Calculated properties

LiMnNpO6 in P42nm, No. 102 | r²SCAN | volume per atom: 10.9 Å³ per atom